Q: What does r2SCAN give for ZnPd3Ba3 (space group C2/m, no. 12)?
A: The compression modulus is 35 GPa.

Task: estimate the r²SCAN+U result for Mn3W(PO4)6 (space group R3).
Answer: compression modulus 73 GPa

Task: estimate the PBEsol+U result for Be2HgZnTe4 (space group P3m1).
Answer: compression modulus 51 GPa

Task: estimate the r2SCAN result for Ca3Al2N4 (space group P212121).
Answer: compression modulus 117 GPa